{"formula": "irarsite (IrAsS)", "sg": "P2_13, no. 198", "xc": "GGA-PBE", "cell volume V [Å³]": 199.4, "number of formula units Z": 4}
{"formula": "LuGdO3", "sg": "C2, no. 5", "xc": "r2SCAN meta-GGA", "volume of the conventional unit cell [Å³]": 1184, "number of atoms in the cell": 80}
{"formula": "NiPt2Ti2ZrGe3", "sg": "Cm, no. 8", "xc": "r2SCAN meta-GGA", "unit cell volume (Z = 2) [Å³]": 312.2}
{"formula": "TiNbS4", "sg": "P-6m2, no. 187", "xc": "PBE+D3(BJ)", "unit cell volume [Å³]": 110.8, "number of formula units Z": 1, "volume per atom [Å³]": 18.46}
{"formula": "Ga3Al2As3Sb2", "sg": "R3m, no. 160", "xc": "MACE-MPA-0 (machine-learned potential)", "conventional cell volume (hexagonal axes, 30 atoms) [Å³]": 779.1, "volume per atom [Å³]": 25.97}
{"formula": "InHg7S6Cl5", "sg": "P-1, no. 2", "xc": "RPBE", "remark": "it relaxed far from the starting structure", "unit cell volume [Å³]": 1625, "number of formula units Z": 2}
{"formula": "BiK3S4", "sg": "I-43m, no. 217", "xc": "GGA-PBE", "unit cell volume (16 atoms) [Å³]": 493.0, "volume per atom [Å³]": 30.81}
{"formula": "CdAgNaGeSe4", "sg": "I-4, no. 82", "xc": "vdW-DF3-opt1", "cell volume V (Z = 2) [Å³]": 428.6}
{"formula": "CrCl3", "sg": "P3_212, no. 153", "xc": "rev-vdW-DF2", "cell volume [Å³]": 565.2, "number of atoms in the cell": 24}
{"formula": "ZnCuAgSiTe4", "sg": "I-4, no. 82", "xc": "HSE06 hybrid DFT", "unit cell volume (16 atoms) [Å³]": 455.2}
{"formula": "Cu2O", "sg": "Fd-3m, no. 227", "xc": "r2SCAN meta-GGA", "unit cell volume [Å³]": 587.2, "number of formula units Z": 8}
{"formula": "AlFe5GeSi3", "sg": "R3m, no. 160", "xc": "r2SCAN meta-GGA", "unit-cell volume (hexagonal axes) [Å³]": 317.7, "number of atoms in the cell": 30}
{"formula": "Li2SrCaMg2Si2N6", "sg": "C2", "xc": "r2SCAN meta-GGA", "unit cell volume (28 atoms) [Å³]": 335.3, "volume per atom [Å³]": 11.97}
{"formula": "Ca3AsI3", "sg": "I4_132, no. 214", "xc": "r2SCAN+rVV10", "volume of the conventional unit cell (Z = 8) [Å³]": 1892}
{"formula": "Pt3CaSrBa", "sg": "Cmcm, no. 63", "xc": "r2SCAN+rVV10", "cell volume (Z = 4) [Å³]": 644.9}
{"formula": "Bi8Cd4Mg4Li7Na", "sg": "Cm, no. 8", "xc": "r2SCAN+rVV10", "volume of the conventional unit cell [Å³]": 1267, "number of formula units Z": 2}
{"formula": "Ti6ZnGa", "sg": "P-6m2", "xc": "r2SCAN meta-GGA", "cell volume (Z = 1) [Å³]": 129.8, "volume per atom [Å³]": 16.23}
{"formula": "Zr2CN", "sg": "P-3m1", "xc": "GGA-PBE", "cell volume V [Å³]": 50.54, "number of atoms in the cell": 4}
{"formula": "BAlNP", "sg": "R3m, no. 160", "xc": "r2SCAN meta-GGA", "unit cell volume (hexagonal axes) [Å³]": 138.1, "number of formula units Z": 3}
{"formula": "BiLiCl6", "sg": "P312, no. 149", "xc": "GGA-PBEsol", "conventional cell volume [Å³]": 195.3, "number of formula units Z": 1, "volume per atom [Å³]": 24.41}
{"formula": "AgCuLa2", "sg": "R3m, no. 160", "xc": "r2SCAN+rVV10", "conventional cell volume (hexagonal axes) [Å³]": 346.5, "number of atoms in the cell": 12}
{"formula": "MoNbTi4Si2", "sg": "Pm, no. 6", "xc": "GGA-PBEsol", "unit cell volume [Å³]": 120.2, "number of atoms in the cell": 8}
{"formula": "PaSr2Cl8", "sg": "C2/m, no. 12", "xc": "r2SCAN+rVV10", "unit cell volume [Å³]": 650.3, "number of formula units Z": 2}
{"formula": "BiSr2H", "sg": "P4/mmm, no. 123", "xc": "PET-MAD-S 1.6 (machine-learned potential)", "unit cell volume (4 atoms) [Å³]": 125.1}
{"formula": "SnTi8", "sg": "I4/mmm, no. 139", "xc": "GFN1-xTB (tight binding)", "unit cell volume (Z = 2) [Å³]": 326.4, "volume per atom [Å³]": 18.13}
{"formula": "GaIn2P2As", "sg": "Cm, no. 8", "xc": "AM05", "unit cell volume (Z = 4) [Å³]": 600.2}
{"formula": "AlNi2SiGe2", "sg": "P1, no. 1", "xc": "SevenNet-l3i5 (machine-learned potential)", "conventional cell volume (Z = 2) [Å³]": 171.2}
{"formula": "C15 Laves phase Ir2Ce", "xc": "revPBE+D3", "unit cell volume (Z = 8) [Å³]": 425.0}
{"formula": "Pd2IrLi3", "sg": "P-6m2, no. 187", "xc": "r2SCAN meta-GGA", "unit cell volume (6 atoms) [Å³]": 81.24}
{"formula": "CoCuRu", "sg": "P3m1, no. 156", "xc": "PET-OMat-S (machine-learned potential)", "unit cell volume (Z = 2) [Å³]": 74.82}
{"formula": "Zr2NbRu3Si3", "sg": "Amm2", "xc": "GGA-PBEsol", "unit cell volume [Å³]": 273.8, "number of atoms in the cell": 18}
{"formula": "ZnNiSrGe2", "sg": "F222, no. 22", "xc": "HSE06 hybrid DFT", "conventional cell volume (20 atoms) [Å³]": 373.2}